DFT results

We ran DFT-r2SCAN on orthorhombic Ga2Ag4Sr in Cmmm, No. 65 and found that its mean Bader basin volume (Sr) is 19.6 Å³, its mean Bader basin volume (Ag) is 21.0 Å³ and its mean Bader basin volume (Ga) is 20.2 Å³.
When rhombohedral Ni2GeB2O6 in R-3, No. 148 is calculated with r²SCAN+U+rVV10, the mean Bader basin volume (Ni) is 8.5 Å³, the mean Bader basin volume (Ge) is 14.8 Å³, the mean Bader basin volume (B) is 1.6 Å³ and the mean Bader basin volume (O) is 12.7 Å³.
When monoclinic bismuth titanate (Bi4Ti3O12) in Cc, No. 9 is calculated with DFT-r2SCAN, the mean Bader basin volume (Bi) is 17.6 Å³, the mean Bader basin volume (Ti) is 7.1 Å³ and the mean Bader basin volume (O) is 12.7 Å³.
When monoclinic Ba3P3N7 in P2/c, No. 13 is calculated with DFT-r2SCAN, the mean Bader basin volume (Ba) is 24.4 Å³, the mean Bader basin volume (P) is 3.5 Å³ and the mean Bader basin volume (N) is 16.0 Å³.
When orthorhombic La3CO2 in Fddd, No. 70 is calculated with DFT-r2SCAN, the mean Bader basin volume (La) is 20.9 Å³, the mean Bader basin volume (C) is 18.8 Å³ and the mean Bader basin volume (O) is 14.6 Å³.
We ran DFT-r2SCAN on hexagonal Ga3Y10Te3 in P-62m, No. 189 and found that its mean Bader basin volume (Y) is 20.4 Å³, its mean Bader basin volume (Ga) is 36.4 Å³ and its mean Bader basin volume (Te) is 38.1 Å³.
When orthorhombic AgLaSrSe3 in Cmcm, No. 63 is calculated with r²SCAN+rVV10, the mean Bader basin volume (Ag) is 20.9 Å³, the mean Bader basin volume (Sr) is 20.1 Å³, the mean Bader basin volume (La) is 21.4 Å³ and the mean Bader basin volume (Se) is 33.6 Å³.
We ran DFT-r2SCAN on Sc3Zn2Al in P4/mmm and found that its mean Bader basin volume (Sc) is 12.4 Å³, its mean Bader basin volume (Zn) is 24.3 Å³ and its mean Bader basin volume (Al) is 26.6 Å³.